Computed values

Calculations on NbPtZn (Cmcm, #63) with MACE-MPA-0 (machine-learned potential) (remark: doubtful: it relaxed to a cell whose proportions differ from the given one's by over 8%; without LO-TO splitting) yield a highest zone-center phonon frequency of 232 cm⁻¹.

With SevenNet-l3i5 (machine-learned potential), we obtain for SrNiGa$_3$ (I4mm, #107) (remark: without LO-TO splitting) a highest zone-center phonon frequency of 219 cm⁻¹.